AsPd2 in Amm2 by r²SCAN -> Pd 4d orbital occupancy per atom 9.2, occupied Pd 4d band center relative to the Fermi level -3.15 eV, As 4s orbital occupancy per atom 1.7, occupied As 4s band center relative to the Fermi level -11.68 eV, As 4p orbital occupancy per atom 3.4, occupied As 4p band center relative to the Fermi level -4.69 eV
Cl7Mo2O2Tl in P-1 by r2SCAN+U+rVV10 -> O 2p orbital occupancy per atom 4.3, barycentre of the filled part of the O 2p band referenced to the valence band edge Ev -4.04 eV, Cl 3p orbital occupancy per atom 5.4, barycentre of the filled part of the Cl 3p band referenced to the valence band edge Ev -2.22 eV
Al2Ca6Sb in Immm by r²SCAN -> Al 3p orbital occupancy per atom 3.3, occupied Al 3p band center relative to the Fermi level -1.36 eV, Sb 5s orbital occupancy per atom 1.8, occupied Sb 5s band center relative to the Fermi level -9.35 eV, Sb 5p orbital occupancy per atom 4.8, occupied Sb 5p band center relative to the Fermi level -2.49 eV
PuOs3B2 in P6/mmm by r²SCAN -> Pu 6d orbital occupancy per atom 2.4, occupied Pu 6d band center relative to the Fermi level -3.12 eV, Pu 5f orbital occupancy per atom 5.3, occupied Pu 5f band center relative to the Fermi level -0.91 eV, Os 5d orbital occupancy per atom 6.8, occupied Os 5d band center relative to the Fermi level -3.07 eV
Fe5MnRh6 in Cmmm by r²SCAN -> Mn 3d orbital occupancy per atom 5.5, occupied Mn 3d band center relative to the Fermi level -2.83 eV, Fe 3d orbital occupancy per atom 6.4, occupied Fe 3d band center relative to the Fermi level -4.15 eV, Rh 4d orbital occupancy per atom 8.4, occupied Rh 4d band center relative to the Fermi level -3.23 eV
Cl2CuH4O4Pb2 in P4mm by r2SCAN+U+rVV10 -> O 2p orbital occupancy per atom 5.0, barycentre of the filled part of the O 2p band referenced to the valence band edge Ev -3.38 eV, H 1s orbital occupancy per atom 0.3, barycentre of the filled part of the H 1s band referenced to the valence band edge Ev -5.88 eV, Cl 3p orbital occupancy per atom 5.6, barycentre of the filled part of the Cl 3p band referenced to the valence band edge Ev -1.80 eV
Pd3SiSr4 in Pmm2 by r²SCAN -> Pd 4d orbital occupancy per atom 9.6, occupied Pd 4d band center relative to the Fermi level -2.70 eV, Si 3p orbital occupancy per atom 3.7, occupied Si 3p band center relative to the Fermi level -1.92 eV
Ag2Au3Al2 in C2/m by r²SCAN -> Ag 4d orbital occupancy per atom 9.8, occupied Ag 4d band center relative to the Fermi level -5.10 eV, Au 5d orbital occupancy per atom 9.7, occupied Au 5d band center relative to the Fermi level -5.26 eV, Al 3p orbital occupancy per atom 2.6, occupied Al 3p band center relative to the Fermi level -4.10 eV
As2K3Lu in Ibam by r2SCAN+rVV10 -> K 3p orbital occupancy per atom 6.0, barycentre of the filled part of the K 3p band referenced to the valence band edge Ev -14.62 eV, Lu 5d orbital occupancy per atom 2.0, Lu 4f orbital occupancy per atom 14, barycentre of the filled part of the Lu 4f band referenced to the valence band edge Ev -4.26 eV, As 4s orbital occupancy per atom 1.6
Mg3Rh2Y4 in P2/m by r²SCAN -> Y 4d orbital occupancy per atom 2.2, occupied Y 4d band center relative to the Fermi level -1.69 eV, Rh 4d orbital occupancy per atom 8.5, occupied Rh 4d band center relative to the Fermi level -2.51 eV
AlCoO6Os in P-31c by r2SCAN+U -> Co 3d orbital occupancy per atom 7.1, occupied Co 3d band center relative to the Fermi level -3.27 eV, Al 3p orbital occupancy per atom 0.6, occupied Al 3p band center relative to the Fermi level -5.62 eV, Os 5d orbital occupancy per atom 4.9, occupied Os 5d band center relative to the Fermi level -5.97 eV
CsH8LaN4 in Cc by r²SCAN -> Cs 5p orbital occupancy per atom 6.0, barycentre of the filled part of the Cs 5p band referenced to the valence band edge Ev -7.81 eV, La 5d orbital occupancy per atom 1.2, barycentre of the filled part of the La 5d band referenced to the valence band edge Ev -2.10 eV, La 4f orbital occupancy per atom 0.2, barycentre of the filled part of the La 4f band referenced to the valence band edge Ev -1.12 eV
Pd2Zn3 in R-3m by r²SCAN -> Pd 4d orbital occupancy per atom 9.6, occupied Pd 4d band center relative to the Fermi level -3.23 eV, Zn 3d orbital occupancy per atom 10, occupied Zn 3d band center relative to the Fermi level -7.51 eV
B2CdO6Zn2 in P1 by r²SCAN -> O 2p orbital occupancy per atom 5.1, barycentre of the filled part of the O 2p band referenced to the valence band edge Ev -3.25 eV
CuRu2Y4 in R-3m by r²SCAN -> Y 4d orbital occupancy per atom 2.0, occupied Y 4d band center relative to the Fermi level -1.83 eV, Ru 4d orbital occupancy per atom 7.6, occupied Ru 4d band center relative to the Fermi level -1.69 eV, Cu 3d orbital occupancy per atom 9.7, occupied Cu 3d band center relative to the Fermi level -3.27 eV
Y2MgZn in P4/mmm by r²SCAN -> Y 4d orbital occupancy per atom 2.5, occupied Y 4d band center relative to the Fermi level -1.38 eV, Zn 3d orbital occupancy per atom 9.9, occupied Zn 3d band center relative to the Fermi level -7.14 eV
AgGa2InSc4 in R-3m by r²SCAN -> In 5p orbital occupancy per atom 2.4, occupied In 5p band center relative to the Fermi level -2.72 eV, Ga 4s orbital occupancy per atom 1.3, occupied Ga 4s band center relative to the Fermi level -6.57 eV, Ga 4p orbital occupancy per atom 2.7, occupied Ga 4p band center relative to the Fermi level -2.41 eV
LuO3RbZn in Cmcm by r²SCAN -> Zn 3d orbital occupancy per atom 9.9, barycentre of the filled part of the Zn 3d band referenced to the valence band edge Ev -5.22 eV, O 2p orbital occupancy per atom 5.1, barycentre of the filled part of the O 2p band referenced to the valence band edge Ev -1.89 eV
AlFeO5P in P21/c by r2SCAN+U -> O 2p orbital occupancy per atom 5.2, barycentre of the filled part of the O 2p band referenced to the valence band edge Ev -4.65 eV
Ta14WZr in Cmmm by r²SCAN -> Zr 4d orbital occupancy per atom 3.2, occupied Zr 4d band center relative to the Fermi level -1.77 eV, Ta 5d orbital occupancy per atom 4.0, occupied Ta 5d band center relative to the Fermi level -1.73 eV, W 5d orbital occupancy per atom 5.0, occupied W 5d band center relative to the Fermi level -1.87 eV
Ga11O15N in P1 by r²SCAN -> Ga 4s orbital occupancy per atom 0.5, barycentre of the filled part of the Ga 4s band referenced to the valence band edge Ev -6.10 eV, Ga 4p orbital occupancy per atom 0.8, barycentre of the filled part of the Ga 4p band referenced to the valence band edge Ev -3.98 eV, O 2p orbital occupancy per atom 4.9, barycentre of the filled part of the O 2p band referenced to the valence band edge Ev -3.02 eV
HfZrFe2 in Fm-3m by r²SCAN -> Hf 5d orbital occupancy per atom 3.1, occupied Hf 5d band center relative to the Fermi level -2.16 eV, Zr 4d orbital occupancy per atom 3.2, occupied Zr 4d band center relative to the Fermi level -2.21 eV, Fe 3d orbital occupancy per atom 6.9, occupied Fe 3d band center relative to the Fermi level -1.51 eV
BaCaLaSbO6 in P-1 by r²SCAN -> Sb 5s orbital occupancy per atom 0.7, barycentre of the filled part of the Sb 5s band referenced to the valence band edge Ev -6.85 eV, Sb 5p orbital occupancy per atom 1.1, barycentre of the filled part of the Sb 5p band referenced to the valence band edge Ev -3.68 eV, O 2p orbital occupancy per atom 5.1, barycentre of the filled part of the O 2p band referenced to the valence band edge Ev -1.45 eV
Cl2Pa2Rb3Se5 in I4/mmm by r2SCAN+rVV10 -> Rb 4p orbital occupancy per atom 6.0, occupied Rb 4p band center relative to the Fermi level -11.92 eV, Pa 6d orbital occupancy per atom 2.7, Pa 5f orbital occupancy per atom 1.7, occupied Pa 5f band center relative to the Fermi level -2.01 eV, Se 4p orbital occupancy per atom 4.5